Experimental results

composition, source, cell volume [Å³]
"Ti4AlN3 (P63/mmc, Z = 2)", experimental, 181